DFT results

r²SCAN+rVV10 predicts that Y4AsTe3 [Cmmm] has a Fermi-level density of states of 0.42 per eV per atom. DFT-r2SCAN gives Ca2InSn [P21/m] a Fermi-level density of states of 0.37 per eV per atom. DFT-r2SCAN gives intermetallic V5FeRu6 [Cmmm] a Fermi-level density of states of 0.89 per eV per atom. DFT-r2SCAN gives La2Ir4AlSi3 (lanthanum iridium aluminum silicide) [P-4m2] a Fermi-level density of states of 0.62 per eV per atom. DFT-r2SCAN gives SrAgAl2 [Cmcm] a Fermi-level density of states of 0.38 per eV per atom. DFT-r2SCAN gives intermetallic Hf3Nb2Ga3 [P6_3/mcm] a Fermi-level density of states of 0.36 per eV per atom. DFT-r2SCAN predicts that intermetallic LaY2Sn7 [Cmmm] has a Fermi-level density of states of 0.38 per eV per atom. DFT-r2SCAN gives intermetallic Mg2PdSn2 [I4_1/amd] a Fermi-level density of states of 0.20 per eV per atom. DFT-r2SCAN predicts that intermetallic AgAu5Sn [C2/c] has a Fermi-level density of states of 0.25 per eV per atom. DFT-r2SCAN predicts that Ti2TlC MAX phase has a Fermi-level density of states of 0.28 per eV per atom. DFT-r2SCAN gives intermetallic Au4Ga3Sn3 [P3m1] a Fermi-level density of states of 0.33 per eV per atom. DFT-r2SCAN predicts that intermetallic Hf6CuBi2 [P-62m] has a Fermi-level density of states of 0.63 per eV per atom. DFT-r2SCAN predicts that Nb4Mo11B20 (niobium molybdenum boride) [Immm] has a Fermi-level density of states of 0.37 per eV per atom. DFT-r2SCAN gives intermetallic ZrNi [Pnma] a Fermi-level density of states of 0.58 per eV per atom. DFT-r2SCAN predicts that Nb5In2 [C2/m] has a Fermi-level density of states of 0.88 per eV per atom. DFT-r2SCAN gives PtCu2Zn3 [P-3m1] a Fermi-level density of states of 0.27 per eV per atom. DFT-r2SCAN gives ordered Hf2In0.5Al0.5C [P-3m1] a Fermi-level density of states of 0.26 per eV per atom. DFT-r2SCAN predicts that intermetallic Ba2MgAl2 [C2/m] has a Fermi-level density of states of 0.69 per eV per atom. DFT-r2SCAN predicts that intermetallic TiTaPdAu [P4mm] has a Fermi-level density of states of 0.42 per eV per atom. DFT-r2SCAN gives ScAuSi (scandium gold silicide) [P-6m2] a Fermi-level density of states of 0.12 per eV per atom. DFT-r2SCAN predicts that intermetallic LaGa4 [Imma] has a Fermi-level density of states of 0.42 per eV per atom. DFT-r2SCAN predicts that Ba2Cd3In [Cm] has a Fermi-level density of states of 0.62 per eV per atom. DFT-r2SCAN gives intermetallic Ca4PtAu [P4/mmm] a Fermi-level density of states of 0.41 per eV per atom. r²SCAN+rVV10 predicts that Cs2Sc2Sb2S [I4/mmm] has a Fermi-level density of states of 0.27 per eV per atom.